{"formula": "monoclinic cesium yttrium scandium iodide (CsYScI6)", "sg": "No. 5", "xc": "r2SCAN+rVV10", "theoretical minimum direct band gap [eV]": 0.82, "theoretical band-gap energy (incl. SOC) [eV]": 0.79}